First-principles data

Compound, Symmetry, System, Functional, Result
LiNbO2F2, I-4m2, -, r²SCAN+rVV10, volume 11.9 Å³ per atom
lanthanum palladium bromide (La3PdBr3), #214, -, "a learned potential, quasi-harmonic to first order, on a structure that the potential relaxed and DFT didn't", mean linear thermal expansion at 300 K by a learned potential 12.8 10⁻⁶/K; mean linear thermal expansion from 300 to 1000 K by a learned potential 13.0 10⁻⁶/K; mean Grüneisen parameter at 300 K by a learned potential 0.95; thermal pressure coefficient at 300 K by a learned potential 1.22 MPa/K; thermal expansion along a at 300 K by a learned potential 12.8 10⁻⁶/K; thermal expansion along b at 300 K by a learned potential 12.8 10⁻⁶/K
nickel cadmium hydride (Ni3CdH), #221, -, r²SCAN, volume 10.3 Å³ per atom
iron chromium oxide (FeCr2O7), #5, element: Li, derived from the filling of voids (a learned potential's choice of filling), capacity on filling it with Li 96 mAh/g
AgWP2Se6, #5, -, rev-vdW-DF2, volume 24.1 Å³ per atom
potassium thallium tin sulfide (KTlSn2S6), #1, -, r²SCAN+rVV10, density 4.05 g/cm³; energy above competing phases 64 meV/atom; cohesive energy 3.46 eV/atom
manganese zinc carbide (Mn3ZnC), #221, "double counting: fixed, kelvin: 600", "PBEsol+DMFT at 600 K with a fixed double counting, paramagnetic", paramagnet's gap by DMFT 0.0 eV; paramagnet's largest lasting local moment along one axis by DMFT 2.7 μB; largest instantaneous local moment along one axis by DMFT 3.09 μB
In3P2Sb, #156, -, GGA-PBEsol, elastic constant C44 22.80 GPa; Poisson's ratio (Hill average) 0.300; Vickers hardness (empirical estimate) 3.866 GPa; longitudinal speed of sound in a polycrystal 4.165 km/s; transverse speed of sound in a polycrystal 2.227 km/s; elastic Debye temperature 243.0 K